Calculated properties

tetragonal Cs4TlICl4 (space group #87)
functional: r²SCAN+SOC
volume of the conventional unit cell: 870.8 Å³
number of atoms in the cell: 20

YLaAl2O6 (space group P-3m1)
functional: MACE-MPA-0 (machine-learned potential)
unit cell volume: 128.7 Å³
number of atoms in the cell: 10
volume per atom: 12.87 Å³

trigonal Al3NPAs (space group #156)
functional: DFT-PBEsol
unit-cell volume (6 atoms): 105.4 Å³

tetragonal Ti2TaNbRu4 (space group #123)
functional: DFT-PBE
conventional cell volume (8 atoms): 122.3 Å³

V6MoGe6 (space group P6/mmm)
functional: DFT-r2SCAN
unit cell volume (Z = 1): 191.4 Å³
volume per atom: 14.72 Å³

monoclinic YScN2 (space group #12)
functional: DFT-PBE
unit-cell volume (16 atoms): 210.9 Å³

ScAu2Sb (space group P4/mmm)
functional: DFT-r2SCAN
conventional cell volume: 79.48 Å³
number of formula units Z: 1

monoclinic W3Te4Se2 (space group #15)
functional: DFT-HSE06
cell volume: 942.1 Å³
number of formula units Z: 4

orthorhombic Mn2OF3 (space group #74)
functional: r²SCAN+U
unit-cell volume (24 atoms): 286.6 Å³

rhombohedral Zn2SeTe (space group #166)
functional: DFT-r2SCAN
volume of the conventional unit cell (hexagonal axes): 253.3 Å³
number of atoms in the cell: 12
volume per atom: 21.11 Å³

trigonal Mg3ZnSe4 (space group #156)
functional: DFT-PBEsol
unit cell volume (8 atoms): 201.6 Å³

B2 RhIn
functional: DFT-r2SCAN
cell volume V: 32.90 Å³
number of formula units Z: 1

chalcopyrite zinc germanium phosphide
functional: DFT (LDA)
unit cell volume: 306.9 Å³
number of atoms in the cell: 16

orthorhombic Rb2IBrF2 (space group #63)
functional: SevenNet-l3i5 (machine-learned potential)
unit cell volume: 710.4 Å³
number of formula units Z: 4
volume per atom: 29.60 Å³

orthorhombic TbMn2GaAl2 (space group #63)
functional: DFT-PBE
cell volume V (Z = 4): 415.9 Å³

monoclinic La2Ni2I (space group #12)
functional: DFT-r2SCAN
unit cell volume: 529.8 Å³
number of atoms in the cell: 20
volume per atom: 26.49 Å³

rhombohedral Ta3C2 (space group #167)
functional: PET-OMAD-S (machine-learned potential)
cell volume (hexagonal axes, Z = 6): 377.7 Å³
volume per atom: 12.59 Å³

PtCu2 (space group C2/m)
functional: DFT-PBE
cell volume V: 160.1 Å³
number of atoms in the cell: 12

tetragonal MgV4Ir5 (space group #123)
functional: DFT-r2SCAN
unit cell volume: 140.4 Å³
number of atoms in the cell: 10

TaWTiRu (space group F-43m)
functional: DFT-PBEsol
unit cell volume: 244.5 Å³
number of atoms in the cell: 16
volume per atom: 15.28 Å³

monoclinic antimony pentaselenide (space group #15)
functional: DFT-HSE06
volume of the conventional unit cell (28 atoms): 810.0 Å³

h-ScN (space group P63/mmc)
functional: DFT-PBEsol
unit cell volume (4 atoms): 52.51 Å³

LiAgF4 (space group I4/mcm)
functional: r²SCAN+rVV10
unit cell volume: 274.6 Å³
number of formula units Z: 4

IrCd2 (space group Fm-3m)
functional: MS0
unit cell volume (Z = 4): 250.2 Å³
volume per atom: 20.85 Å³